Simulation summary

| Formula | System | Method | Remark | Result |
|---|---|---|---|---|
| substitutional S on the As site at the In$_{0.25}$Ga$_{0.75}$As/GaAs(001) interface | 1.56·10¹⁴ at./cm² | hybrid DFT (HSE06) | - | segregation energy (from the interior of GaAs) -0.13 eV; segregation energy (from the interior of In0.25Ga0.75As) 0.04 eV; partition energy (inside In0.25Ga0.75As less inside GaAs) -0.17 eV |
| O as an interstitial at the interface of NiSi2(111) on Si(111), type A | 1.95×10¹⁴ per cm² | hybrid DFT (HSE06) | an idealized interface; the same calculation in r2SCAN failed its lab check | segregation energy (from the interior of Si) 0.06 eV; segregation energy (from the interior of NiSi2) -1.44 eV; partition energy (inside NiSi2 less inside Si) 1.50 eV; shift of the electron barrier (doped less clean) 0.06 eV |
| zinc substituted for aluminum or gallium at the interface between Al$_{0.25}$Ga$_{0.75}$As and the GaAs(001) substrate | 1.56·10¹⁴ at./cm² | hybrid DFT (HSE06) | - | segregation energy (from the interior of GaAs) 0.02 eV; segregation energy (from the interior of Al0.25Ga0.75As) -0.04 eV; partition energy (inside Al0.25Ga0.75As less inside GaAs) 0.06 eV |
| interstitial H at the In$_{0.5}$Al$_{0.5}$P/In$_{0.5}$Ga$_{0.5}$P(001) interface | 1.55·10¹⁴ at./cm² | DFT (r2SCAN) | - | segregation energy (from the interior of In0.5Ga0.5P) 0.02 eV; segregation energy (from the interior of In0.5Al0.5P) -0.08 eV; partition energy (inside In0.5Al0.5P less inside In0.5Ga0.5P) 0.10 eV; shift of the band offsets (In0.5Al0.5P less In0.5Ga0.5P) -0.02 eV |